DFT results

## BaNiZnAs2 in I-4m2
r2SCAN results
cell volume V: 212.2 Å³
number of formula units Z: 2
volume per atom: 21.22 Å³